DFT results

## tungsten vanadium sulfide WVS4 (No. 8), 2D sheet, 1 layer
PBEsol+DMFT results
electronic heat capacity coefficient γ: 7.764 mJ/(mol K²)

## cesium nickel rhodium sulfide Cs2NiRhS4 (No. 13), -3% uniaxial strain along [010]
PBEsol+DMFT results
electronic heat capacity coefficient γ: 29.024 mJ/(mol K²)

## ScFe intermetallic (No. 221)
PBEsol+DMFT results
electronic heat capacity coefficient γ: 11.388 mJ/(mol K²)

## ScRhPtZn intermetallic (No. 216), (1 1 0) slab, 4.4 Å film
PBEsol+DMFT results
electronic heat capacity coefficient γ: 3.040 mJ/(mol K²)

## Au2PdAg (Fm-3m)
PBEsol+DMFT results
electronic heat capacity coefficient γ: 2.484 mJ/(mol K²)

## MoBr4 (molybdenum tetrabromide) (No. 12)
PBEsol+DMFT results
electronic heat capacity coefficient γ: 24.335 mJ/(mol K²)

## NiPdZn10 intermetallic (No. 44), +0.75% uniaxial strain along [010]
PBEsol+DMFT results
electronic heat capacity coefficient γ: 8.60 mJ/(mol K²)

## Co3Rh3Pt2 intermetallic (No. 25)
PBEsol+DMFT results
electronic heat capacity coefficient γ: 112.16 mJ/(mol K²)